First-principles data

Q: What does r2SCAN+rVV10 with HSE06 band edges give for tetragonal SrS2(112) on cubic Ge(100)?
A: The valence offset (film less substrate) is -1.43 eV and the conduction offset (film less substrate) is 0.270 eV.